Simulation summary

When a neutral vacancy on the Y sublattice (V_Y) in YNi4As2 in P42/mnm, tetragonal (28-atom cell, from the pure elements) is calculated with BEEF-vdW (remark: doubtful: it includes the strain energy of another functional's geometry), the defect formation enthalpy ΔH_f is 3.26 eV.

When neutral antisite Ni on the Pt sublattice (Ni_Pt) in RuPtNiAl3 in P4mm, tetragonal (24-atom cell, from the pure elements) is calculated with SOGGA (remark: doubtful: it includes the strain energy of another functional's geometry), the defect formation enthalpy ΔH_f is 0.77 eV.

We ran r2SCAN+D3(BJ) on a neutral vacancy on the Mo sublattice (V_Mo) (next to 6 S) in TiMo3S6Se2 in Pmm2, orthorhombic (24-atom cell, from the pure elements) (remark: doubtful: the cell, or its vacuum, may be too small for this result) and found that its defect formation enthalpy ΔH_f is 4.61 eV.

When a neutral vacancy on the Br sublattice (V_Br) in a sheet of LuH2Br (32-atom cell, from the pure elements) is calculated with MACE-MPA-0 (machine-learned potential), the defect formation enthalpy ΔH_f is 3.30 eV.

When neutral antisite Co on the In sublattice (Co_In) in Y8CoIn3 in P63mc, hexagonal (24-atom cell, from the pure elements) is calculated with GGA-PBEsol, the defect formation enthalpy ΔH_f is 1.68 eV.

We ran vdW-DF2 on the neutral Sn self-interstitial (Sn_i) in SnSi2Ge3 in Cc, monoclinic (36-atom cell, from the pure elements) (remark: doubtful: it includes the strain energy of another functional's geometry) and found that its defect formation enthalpy ΔH_f is 5.64 eV.

We ran r2SCAN+D3(BJ) on neutral interstitial H (H_i) in AlB6N7 in C2, monoclinic (56-atom cell, from the pure elements) (remark: doubtful: the cell isn't fully relaxed) and found that its defect formation enthalpy ΔH_f is 4.20 eV.

We ran r2SCAN-L on a neutral vacancy on the Ag sublattice (V_Ag) in ScAgTe2 in P-421m, tetragonal (32-atom cell, from the pure elements) (remark: doubtful: it includes the strain energy of another functional's geometry) and found that its defect formation enthalpy ΔH_f is 0.42 eV.

When a neutral vacancy on the N sublattice (V_N) in DyTaN2 in Pnma, orthorhombic (N-rich) is calculated with r²SCAN, the defect formation enthalpy ΔH_f is 3.48 eV.

We ran GGA-PBEsol on a neutral vacancy on the Ti sublattice (V_Ti) (14-fold site) in Ti3PtO in I4/mcm, tetragonal (40-atom cell, from the pure elements) and found that its defect formation enthalpy ΔH_f is 1.32 eV.

When neutral antisite Te on the Ca sublattice (Te_Ca) in CaAg2TeSe4 in Imma, orthorhombic (32-atom cell, from the pure elements) is calculated with DFT-LDA (remark: doubtful: it includes the strain energy of another functional's geometry), the defect formation enthalpy ΔH_f is 3.49 eV.

When a neutral Cl vacancy in CsScCdCl6 in P312 (27-atom cell, from the pure elements) is calculated with r2SCAN+D3(BJ) (remark: doubtful: the cell's symmetry or starting geometry may have kept it from a lower structure), the defect formation enthalpy ΔH_f is 4.23 eV.

We ran r2SCAN+U on a neutral O vacancy in Sr5Mn5O13 in P4/m (site 1c at 0.5 0.5 0, O-rich) and found that its defect formation enthalpy ΔH_f is 2.23 eV.

We ran GGA-PBEsol on neutral antisite Ti on the In sublattice (Ti_In) in Y3In3TiS8 in R-3m, rhombohedral (30-atom cell, from the pure elements) and found that its defect formation enthalpy ΔH_f is 0.31 eV.

When a neutral vacancy on the Ni sublattice (V_Ni) (6-fold site) in Ni2AgAl3 in P3m1, trigonal (24-atom cell, from the pure elements) is calculated with HSE (remark: doubtful: it includes the strain energy of another functional's geometry), the defect formation enthalpy ΔH_f is 1.67 eV.

We ran r²SCAN on neutral antisite Cd on the Mg sublattice (Cd_Mg) in ordered Mg0.25Cd0.25Zn0.5O in R3m, rhombohedral (32-atom cell, from the pure elements) and found that its defect formation enthalpy ΔH_f is 3.64 eV.

When a neutral vacancy on the F sublattice (V_F) in barium hexafluorohafnate (BaHfF6) in Cmme, orthorhombic (site 8m at 0 0.07 0.16, F-rich) is calculated with r²SCAN, the defect formation enthalpy ΔH_f is 6.37 eV.

When a neutral vacancy on the Y sublattice (V_Y) (next to 3 Ge and 3 Te) in Y8GaGe3Te4 in R-3m, rhombohedral (32-atom cell, from the pure elements) is calculated with GGA-PBEsol, the defect formation enthalpy ΔH_f is 4.59 eV.

We ran r²SCAN on neutral antisite Zn on the Pt sublattice (Zn_Pt) in ScPt2Zn in P4/mmm, tetragonal (32-atom cell, from the pure elements) and found that its defect formation enthalpy ΔH_f is 1.59 eV.

When a neutral vacancy on the Co sublattice (V_Co) (site 2 of 2) in IrRhCo2 in I-4m2, tetragonal (36-atom cell, from the pure elements) is calculated with PET-OMat-S (machine-learned potential), the defect formation enthalpy ΔH_f is 1.55 eV.

We ran r2SCAN+rVV10 on a neutral Nb interstitial in Hf3NbS8 in P-3m1 (36-atom cell, from the pure elements) (remark: doubtful: it includes the strain energy of another functional's geometry) and found that its defect formation enthalpy ΔH_f is -1.68 eV.

We ran GGA-PBEsol on neutral antisite Nb on the Mo sublattice (Nb_Mo) (next to 8 Mo) in NbMo8 in I4/mmm, tetragonal (27-atom cell, Nb-rich) and found that its defect formation enthalpy ΔH_f is -0.36 eV.

We ran DFT-LDA on neutral antisite Ir on the Pu sublattice (Ir_Pu) in PuIr2 in Fd-3m, cubic (24-atom cell, Pu-rich) (remark: doubtful: it includes the strain energy of another functional's geometry) and found that its defect formation enthalpy ΔH_f is 4.02 eV.

When a neutral P vacancy (site 5 of 7) in In4Al3P7 in R3m (42-atom cell, from the pure elements) is calculated with r2SCAN+D3(BJ)-ATM, the defect formation enthalpy ΔH_f is 2.63 eV.

We ran PET-OMat-S (machine-learned potential) on the neutral Ag self-interstitial (Ag_i) in LaYAgZn in P4mm, tetragonal (32-atom cell, from the pure elements) and found that its defect formation enthalpy ΔH_f is 1.32 eV.

When a neutral vacancy on the Cu sublattice (V_Cu) in ZrCu4Ag in F-43m, cubic (Cu-rich) is calculated with r²SCAN, the defect formation enthalpy ΔH_f is 1.21 eV.

When a neutral vacancy on the S sublattice (V_S) in terbium disulfide (TbS2) in P21/c, monoclinic (site 4e at 0.5 0.66 0.39, S-rich) is calculated with r²SCAN, the defect formation enthalpy ΔH_f is 0.48 eV.

When a neutral vacancy on the O sublattice (V_O) (site 1 of 3) in Li2FeAlO4 in Pmn21, orthorhombic (32-atom cell, from the pure elements) is calculated with r²SCAN (remark: doubtful: it includes the strain energy of another functional's geometry), the defect formation enthalpy ΔH_f is 5.05 eV.

We ran HSE on a neutral Zn vacancy in SrMg5Zn2 in Immm (24-atom cell, from the pure elements) (remark: doubtful: it includes the strain energy of another functional's geometry) and found that its defect formation enthalpy ΔH_f is 0.80 eV.

When neutral antisite Se on the S sublattice (Se_S) (site 3 of 4) in ordered CdS0.5Se0.125Te0.375 in P1, triclinic (32-atom cell, from the pure elements) is calculated with r²SCAN (remark: doubtful: it includes the strain energy of another functional's geometry), the defect formation enthalpy ΔH_f is 0.10 eV.

When neutral interstitial O (O_i) in InAl2AsSb2 in P1, triclinic (48-atom cell, from the pure elements) is calculated with MACE-MPA-0 (machine-learned potential), the defect formation enthalpy ΔH_f is -2.70 eV.

We ran GGA-PBEsol on a neutral vacancy on the Se sublattice (V_Se) (site 4 of 4) in Pb5Sn2Se7 in Immm, orthorhombic (28-atom cell, from the pure elements) and found that its defect formation enthalpy ΔH_f is 2.18 eV.